Calculations on Cs2KBiF6 (#225) with r2SCAN yield a mean atoms-in-molecules (AIM) basin volume for Cs of 38.1 Å^3, a mean atoms-in-molecules (AIM) basin volume for K of 18.1 Å^3, a mean atoms-in-molecules (AIM) basin volume for Bi of 17.0 Å^3 and a mean atoms-in-molecules (AIM) basin volume for F of 18.2 Å^3.
Calculations on CrFe2Pd6 (#69) with r2SCAN yield a mean atoms-in-molecules (AIM) basin volume for Cr of 10.3 Å^3, a mean atoms-in-molecules (AIM) basin volume for Fe of 10.6 Å^3 and a mean atoms-in-molecules (AIM) basin volume for Pd of 16.3 Å^3.
Calculations on Sc3Zr (#187) with r2SCAN yield a mean atoms-in-molecules (AIM) basin volume for Sc of 20.7 Å^3 and a mean atoms-in-molecules (AIM) basin volume for Zr of 34.5 Å^3.
With r2SCAN+U, we obtain for Ba(VO)2(HSeO3)2(SeO3)2 (#14) a mean atoms-in-molecules (AIM) basin volume for Ba of 23.9 Å^3, a mean atoms-in-molecules (AIM) basin volume for V of 7.4 Å^3, a mean atoms-in-molecules (AIM) basin volume for H of 1.4 Å^3, a mean atoms-in-molecules (AIM) basin volume for Se of 14.9 Å^3 and a mean atoms-in-molecules (AIM) basin volume for O of 14.4 Å^3.
With r2SCAN, we obtain for ScRhP (P-62m) a mean atoms-in-molecules (AIM) basin volume for Sc of 10.1 Å^3, a mean atoms-in-molecules (AIM) basin volume for Rh of 17.4 Å^3 and a mean atoms-in-molecules (AIM) basin volume for P of 17.6 Å^3.
Calculations on La2Ni2In (#65) with r2SCAN yield a mean atoms-in-molecules (AIM) basin volume for La of 23.1 Å^3, a mean atoms-in-molecules (AIM) basin volume for Ni of 18.7 Å^3 and a mean atoms-in-molecules (AIM) basin volume for In of 32.1 Å^3.
Calculations on Fe2PaTiO6 (#1) with r2SCAN+U yield a mean atoms-in-molecules (AIM) basin volume for Fe of 9.9 Å^3, a mean atoms-in-molecules (AIM) basin volume for Pa of 15.6 Å^3, a mean atoms-in-molecules (AIM) basin volume for Ti of 8.4 Å^3 and a mean atoms-in-molecules (AIM) basin volume for O of 12.9 Å^3.
Calculations on CaCuO2 (#65) with r2SCAN yield a mean atoms-in-molecules (AIM) basin volume for Ca of 11.1 Å^3, a mean atoms-in-molecules (AIM) basin volume for Cu of 11.1 Å^3 and a mean atoms-in-molecules (AIM) basin volume for O of 12.3 Å^3.
With r2SCAN+U, we obtain for AgCuInF6 (#15) a mean atoms-in-molecules (AIM) basin volume for Ag of 20.4 Å^3, a mean atoms-in-molecules (AIM) basin volume for Cu of 9.0 Å^3, a mean atoms-in-molecules (AIM) basin volume for In of 11.5 Å^3 and a mean atoms-in-molecules (AIM) basin volume for F of 15.0 Å^3.
Calculations on Ag2Au5Al (#55) with r2SCAN yield a mean atoms-in-molecules (AIM) basin volume for Ag of 15.3 Å^3, a mean atoms-in-molecules (AIM) basin volume for Au of 20.0 Å^3 and a mean atoms-in-molecules (AIM) basin volume for Al of 6.7 Å^3.
With r2SCAN+rVV10, we obtain for Rb2CoPd2S4 (#69) a mean atoms-in-molecules (AIM) basin volume for Rb of 27.1 Å^3, a mean atoms-in-molecules (AIM) basin volume for Co of 13.2 Å^3, a mean atoms-in-molecules (AIM) basin volume for Pd of 19.3 Å^3 and a mean atoms-in-molecules (AIM) basin volume for S of 26.4 Å^3.
With r2SCAN, we obtain for Lu5Y11O24 (P1) a mean atoms-in-molecules (AIM) basin volume for Lu of 12.5 Å^3, a mean atoms-in-molecules (AIM) basin volume for Y of 12.8 Å^3 and a mean atoms-in-molecules (AIM) basin volume for O of 15.8 Å^3.